Calculated properties

At the r2SCAN+rVV10 level, trigonal EuRe$_2$O$_8$ (No. 164) shows a site moments (Eu) of 6.54 μB and a site moments (Re) of 0.05 μB.

At the r2SCAN level, YNb2Ni9 (R-3m) shows a site moments (Y) of -0.04 μB and a site moments (Nb) of 0.29 μB.

At the r2SCAN level, hexagonal Ti$_3$Fe$_2$Zn$_3$ (No. 189) shows a site moments (Ti) of -0.70 μB and a site moments (Fe) of 1.88 μB.

At the r2SCAN+U level, monoclinic Cr$_3$Am(BO$_3$)$_4$ (No. 5) shows a site moments (Am) of 5.49 μB.